PBEsol gives the Zr₃NbN₂ (111) surface (Amm2, no. 38) an E_surf of 2.44 J m-2. r²SCAN gives the LuMgCrS₄ (001) surface (Imma, no. 74) an E_surf of 0.66 J m-2. r2SCAN+U+rVV10 gives the Na₂Co₅O₁₀ (010) surface (P2₁/m, no. 11) an E_surf of 0.65 J m-2. r2SCAN+U predicts that the FeIn₂AlO₆ (0001) surface (P-6m2, no. 187) has an E_surf of 1.50 J m-2. r²SCAN predicts that the (11-20) surface of LaPdIn (P-62m) has an E_surf of 1.06 J m-2. r²SCAN predicts that the La₄CoNi (100) surface (Pmc2₁, no. 26) (ISPIN = 1) has an E_surf of 0.78 J m-2. r²SCAN gives the Mn₃Al₂Ge (100) surface (Cmmm, no. 65) an E_surf of 1.39 J m-2. r²SCAN gives the (311) surface of LaOS (Cmce) (ending in O2S over La4S2) an E_surf of 0.70 J m-2. r²SCAN predicts that the (112) surface of SmTc2Si2 (I4/mmm) has an E_surf of 1.81 J m-2. PBEsol gives the (10-11) surface of Ca6Ta7N14 (R-3) an E_surf of 1.33 J m-2. r²SCAN predicts that the NaH₅P₂O₆ (010) surface (Cc, no. 9) has an E_surf of 0.33 J m-2. r²SCAN gives the KNaLaNbO₅ (112) surface (P4/nmm, no. 129) an E_surf of 0.69 J m-2. r2SCAN+U+rVV10 gives the ilmenite-type sodium manganese trichloride (02-21) surface an E_surf of 0.37 J m-2. r2SCAN+rVV10 gives the (001) surface of beryllium hypophosphite (Be(H₂PO₂)₂) (P4₁2₁2, no. 92) (outermost layer H, subsurface P) an E_surf of 0.20 J m-2. r²SCAN predicts that the (10-4) surface of strontium monogermanide (SrGe) (P2₁/c, no. 14) has an E_surf of 0.58 J m-2. r²SCAN gives the Pb₃Th₅O₄ (118) surface (P4/mmm, no. 123) an E_surf of 1.02 J m-2. HSE06 predicts that the CaLa₅ (110) surface (P4/mmm, no. 123) (7.7 Å thick film) (remark: doubtful: it includes the strain energy of another functional's geometry) has an E_surf of 0.69 J m-2. r2SCAN+rVV10 predicts that the (11-2) surface of manganese phosphorus trisulfide (MnPS₃) (C2/m, no. 12) (outermost layer S (out of PS), subsurface S, Mn, P (out of PS) and S) has an E_surf of 0.39 J m-2. r²SCAN gives the LaPd₂Sb₂ (103) surface (P4/nmm, no. 129) an E_surf of 0.83 J m-2. r²SCAN gives the (023) surface of Hf3O3N2 (Cmcm) an E_surf of 1.29 J m-2. r²SCAN predicts that the Nb₃W (216) surface (P4/mmm, no. 123) has an E_surf of 2.82 J m-2. r2SCAN+D3(BJ) predicts that the (100) surface of In2AsSb (P4/nmm) (8.5 Å film) has an E_surf of 0.53 J m-2. r²SCAN gives the LaAgZn₂ (001) surface (Pnma, no. 62) (10.2 Å thick film) an E_surf of 0.90 J m-2. r²SCAN predicts that the BaSr₂Ga₄ (013) surface (Immm, no. 71) (outermost layer Sr, subsurface Ga) has an E_surf of 0.63 J m-2.